DFT results

CrSn2(010) surface (space group Fddd), terminated by Sn over Cr2Sn2
functional: r2SCAN
Δz of surface Sn (positive away from the slab center): -0.04 Å

C22H14O (space group P-1)
functional: r²SCAN+rVV10
E_hull: 179 meV per atom
E_coh: 5.56 eV per atom
D_calc: 1.37 g/cm^3

Co3Cr3Sb2O16 (space group P1)
functional: r²SCAN+U
saturation magnetization: 0.32 T

YMn2Cu (space group R3m), keeping the YMn2Zn lattice
functional: MACE-MPA-0 (machine-learned potential)
remark: without LO-TO splitting
maximum zone-center phonon frequency (no LO-TO splitting): 221 1/cm

NaTlCd2O4 (space group I4/mmm)
functional: r²SCAN shifted to the HSE06 gap
computed absorption onset relative to the band gap: 1.18 eV
direct-transition absorption onset at α = 10 × 10⁴ cm⁻¹: 2.87 eV
direct-transition absorption coefficient α(589 nm): 1.6 per μm
ideal solar conversion efficiency of a 0.5 micron thick PV cell without phonon-assisted absorption: 6.6 %

Sn2STe (space group R-3m), at 2 GPa
functional: r²SCAN+rVV10
atomic volume: 27 A^3/atom

TmAgTe2 (space group P-421m), holes
functional: HSE06
maximum power factor divided by relaxation time at 300 K: 6.2 ×10¹⁰ W/(m K² s)
maximum power factor divided by relaxation time at 600 K: 26 ×10¹⁰ W/(m K² s)
maximum power factor divided by relaxation time at 900 K: 55 ×10¹⁰ W/(m K² s)

Sr2InAl3 (space group Cm)
functional: r2SCAN
bulk resistivity times mean free path along the axis where the product is largest: 75.1 ×10⁻¹⁶ Ω m²

Zr20Si13 (space group P2/m)
functional: r2SCAN
D(EF): 0.46 per eV per atom

MgNiO2(210) surface (space group P4/mmm), terminated by NiO over MgO, from the bulk band edges
functional: HSE06
CBM depth below vacuum: 1.4 eV

cuprite-type Ag2O, holes
functional: r²SCAN + SOC
remark: The undoped crystal's own electrons and holes change the coefficient by 10 μV/K or more up to 10¹⁹ per cm³ at 300 K, up to 10²⁰ at 600 K and up to 10²⁰ at 900 K, and the second set's often at heavier doping and lower temperature too. Those values, of which some even have their sign reversed, hang on the gap, and on giving electrons and holes the same relaxation time. r2SCAN usually makes a gap too narrow. HSE06 gives these bands a gap of 0.99 eV
maximum power factor divided by relaxation time at 300 K: 9.1 ×10¹⁰ W/(m K² s)
maximum power factor divided by relaxation time at 600 K: 29 ×10¹⁰ W/(m K² s)
maximum power factor divided by relaxation time at 900 K: 48 ×10¹⁰ W/(m K² s)

Ba2Mg12In7 (space group P-3)
functional: r2SCAN
formation energy: -0.2 eV per atom